DFT results

Compound; Space group; Method; Unit-cell volume (Z = 1) [Å³]
KRbLaYTe4; No. 10; r²SCAN; 309.7